DFT results

compound; space group; functional; compression modulus [GPa]
trigonal Al2SSe3Tl2; P3m1; PET-OMAD-S (machine-learned potential); 55
hexagonal CoSe2Ti3Zr3; P-62m; MACE-MPA-0 (machine-learned potential); 145
triclinic As4O20Zr3; P-1; r²SCAN; 35
orthorhombic AuNiZr2; Pmc21; MACE-MPA-0 (machine-learned potential); 118
monoclinic Ag2Cs3KSb2; Pm; r2SCAN+rVV10; 18
orthorhombic GaN5Sc4; Immm; r²SCAN; 214
Fe3NiSi4; R3; r²SCAN; 226
tetragonal Ba2HgSe2; P42/mcm; r2SCAN+rVV10; 30